Computed values

| crystal | space group | theory | remark | K/μ | longitudinal speed of sound [km s⁻¹] | vt [km s⁻¹] | average elastic wave velocity vm [km s⁻¹] | θ_Debye [K] | minimum lattice thermal conductivity [W m-1 K-1] | expt. |
|---|---|---|---|---|---|---|---|---|---|---|
| PrPdAl | P-62m | DFT (r2SCAN) | metallic, and in good metals electrons carry most of the heat | 2.56 | 4.36 | 2.21 | 2.48 | 265 | 0.63 | - |
| YZr5Ru6 | Cmmm | DFT (r2SCAN) | metallic, and in good metals electrons carry most of the heat | 2.15 | 5.65 | 3.03 | 3.38 | 387 | 0.96 | - |
| Tb3GaO6 | Cmc21 | DFT (r2SCAN) | - | 2.27 | 5.55 | 2.92 | 3.27 | 409 | 1.1 | - |
| Ir6CuGa5 | Cmmm | DFT (r2SCAN) | metallic, and in good metals electrons carry most of the heat | 2.56 | 4.89 | 2.48 | 2.78 | 347 | 0.96 | - |
| Rh2WIn | P4/mmm | DFT (r2SCAN) | metallic, and in good metals electrons carry most of the heat | 2.08 | 5.19 | 2.81 | 3.14 | 374 | 0.97 | - |
| SrCa2LaCu | P4/mmm | DFT (r2SCAN) | metallic, and in good metals electrons carry most of the heat | 1.72 | 3.69 | 2.11 | 2.35 | 207 | 0.39 | - |
| La4CoRu3Si4 | P-4m2 | DFT (r2SCAN) | metallic, and in good metals electrons carry most of the heat | 1.56 | 4.25 | 2.50 | 2.77 | 298 | 0.67 | - |
| magnesite (MgCO3) | R-3c | DFT (r2SCAN) | - | 1.64 | 8.40 | 4.87 | 5.41 | 766 | 2.3 | longitudinal speed of sound = 8.2 km/s (magnesite), transverse speed of sound = 4.75 km/s (magnesite), Debye temperature = 746.8 K (single crystal, 298 K, from elastic constants, Hill average from single-crystal elastic constants, ultrasonic pulse) |
| Mg2Ni3In2 | R3m | DFT (r2SCAN) | metallic, and in good metals electrons carry most of the heat | 1.90 | 4.98 | 2.77 | 3.09 | 365 | 0.92 | - |
| Ca2ZnF8 | P-1 | DFT (r2SCAN) | - | 2.78 | 5.45 | 2.68 | 3.01 | 379 | 1.1 | - |
| SrAs2O6 | P63/mcm | DFT (r2SCAN) | - | 2.00 | 6.50 | 3.56 | 3.97 | 510 | 1.4 | - |
| TaPd2Cu2 | C2/m | DFT (r2SCAN) | metallic, and in good metals electrons carry most of the heat | 2.80 | 4.90 | 2.41 | 2.71 | 334 | 0.93 | - |